{"compound": "PtSe2/W0.5Mo0.5S2 heterobilayer", "method": "r2SCAN+rVV10 with HSE06 band edges", "remark": "this method failed a lab check: barrier for holes", "valence-band offset (W0.5Mo0.5S2 minus PtSe2) [eV]": -0.167}
{"compound": "KRbSeO3", "space_group": "P-3m1", "method": "r2SCAN shifted to the HSE06 gap", "direct absorption onset at α = 1 μm⁻¹ [eV]": 5.94, "theoretical offset of the absorption onset above the band gap [eV]": 0.24, "direct absorption onset at α = 10 μm⁻¹ [eV]": 5.98, "direct-transition absorption coefficient α(589 nm) [per μm]": 0.00, "ideal solar cell efficiency η (thickness L = 0.5 μm, direct absorption) [%]": 0.0}
{"compound": "orthorhombic WO3", "space_group": "Pbcn", "system": "(110) slab, terminated by WO0.5 (out of WO), with 0.5 O (out of WO) and 2 O beneath, from the bulk band edges", "method": "HSE06", "conduction band minimum below the vacuum level [eV]": 6.5, "measured": "WO3 (P21/c): surface electron affinity 6.4 eV"}
{"compound": "Tl2Ba5Mn5S12O48", "space_group": "P1", "method": "r2SCAN+U", "bulk modulus B0 [GPa]": 32}
{"compound": "ZrFeF6", "space_group": "P-1", "method": "r2SCAN+U", "ΔEf [eV atom⁻¹]": -3.5}
{"compound": "NiPS", "space_group": "P21/c", "method": "r²SCAN", "D(EF) [per eV per atom]": 0.46}
{"compound": "PtAgPS2", "space_group": "Cmc21", "method": "HSE06", "theoretical Eg [eV]": 0.9}
{"compound": "LiHCl2", "space_group": "Cm", "method": "r2SCAN+rVV10", "ΔEf [eV atom⁻¹]": -1.3}
{"compound": "VRhPt2", "space_group": "Ama2", "method": "r²SCAN", "Fermi-level DOS projected onto V 3d orbitals (per eV per V atom)": 1.02, "Fermi-level DOS projected onto Rh 4d orbitals (per eV per Rh atom)": 0.84, "Fermi-level DOS projected onto Pt 5d orbitals (per eV per Pt atom)": 0.52}
{"compound": "LaAgSnTe3", "space_group": "P21/m", "method": "r2SCAN with spin–orbit coupling", "remark": "The undoped crystal's own electrons and holes change the coefficient by 10 μV/K or more up to 10¹⁸ per cm³ at 900 K, and the second set's often at heavier doping and lower temperature too. Those values hang on the gap, and on giving electrons and holes the same relaxation time. r2SCAN usually makes a gap too narrow. HSE06 gives these bands a gap of 1.11 eV", "intrinsic thermopower at 600 K with a scattering rate proportional to the density of states [μV/K]": 691, "intrinsic thermopower at 900 K with a scattering rate proportional to the density of states [μV/K]": 469}
{"compound": "CH5S", "space_group": "Cc", "method": "r2SCAN+rVV10", "ΔEf [eV atom⁻¹]": -0.2}
{"compound": "PbCuVO4(OH)", "space_group": "Pnma", "method": "r²SCAN", "DOS effective mass md* of the conduction band [m_0]": 10, "conduction-band effective DOS at 300 K [per cm³]": 8.5e+20, "energy separation to the next conduction band of the same spin [eV]": 0.00, "mh* [m_0]": 5.9, "hole DOS effective mass [m_0]": 5.3, "NV (300 K) [per cm³]": 3.1e+20}
{"compound": "Hg2CuBS4", "space_group": "I-4", "method": "LDA", "ΔEf [eV atom⁻¹]": -0.4}
{"compound": "Al2CuLiSe4", "space_group": "I-4", "method": "HSE06", "theoretical largest spacing between adjacent energy levels near the Fermi level [eV]": 3.022, "theoretical highest occupied to lowest unoccupied eigenvalue gap [eV]": 3.022}
{"compound": "Au2PdMn", "space_group": "I-4m2", "method": "r²SCAN", "ρλ product along the least favorable axis [×10⁻¹⁶ Ω m²]": 15.9, "transport spin polarization Pt [%]": 37}
{"compound": "Mn3Nd2Sb4S12", "space_group": "P-1", "system": "(-131) slab, S-terminated, with NdSb beneath, from the bulk band edges", "method": "r²SCAN", "remark": "4f levels left out", "conduction band minimum below the vacuum level [eV]": 3.5}
{"compound": "PuTmBaO6", "space_group": "P-31c", "method": "r²SCAN", "hole effective mass in the ab plane [m_0]": 6.0, "c-axis hole effective mass [m_0]": 2.2}
{"compound": "Ge2BiNbO6", "space_group": "R3", "method": "rev-vdW-DF2", "electron effective mass m* [m_0]": 3.11}
{"compound": "Bi2ZnRb2Cs2", "space_group": "R-3m", "method": "HSE06", "theoretical direct gap Eg^dir [eV]": 1.09, "theoretical band gap with SOC [eV]": 0.59, "theoretical Eg^dir (with SOC) [eV]": 0.59}
{"compound": "Al3CuY8", "space_group": "P63mc", "method": "r²SCAN", "occupation n_4d per Y atom": 2.1, "centroid of the occupied Y 4d PDOS (EF = 0) [eV]": -1.57, "occupation n_3d per Cu atom": 9.6, "centroid of the occupied Cu 3d PDOS (EF = 0) [eV]": -3.41, "occupation n_3p per Al atom": 2.5, "centroid of the occupied Al 3p PDOS (EF = 0) [eV]": -1.76}
{"compound": "PbHgSe2", "space_group": "P3m1", "method": "r²SCAN", "high-frequency dielectric constant ε∞ (r2SCAN)": 11.99}
{"compound": "V2TaScO6", "space_group": "R3", "method": "r2SCAN+U", "shear modulus [GPa]": 75.8, "Young's modulus E [GPa]": 199, "Poisson's ratio ν": 0.31, "ρ_calc [g cm⁻³]": 6.24, "hydrostatic bulk modulus [GPa]": 179, "universal anisotropic index": 0.13}
{"compound": "Zr4Al", "space_group": "I4/m", "method": "r²SCAN", "R at λ = 450 nm [%]": 58, "R at λ = 550 nm [%]": 59, "R at λ = 633 nm [%]": 60, "R at λ = 650 nm [%]": 60}
{"compound": "CdNaKO2", "space_group": "C2/c", "method": "r²SCAN", "phonon free energy at 50 K [meV/atom]": 40, "phonon free energy at 100 K [meV/atom]": 36, "phonon free energy at 200 K [meV/atom]": 19, "phonon free energy at 298 K [meV/atom]": -8, "phonon free energy at 600 K [meV/atom]": -131, "phonon free energy at 1000 K [meV/atom]": -353}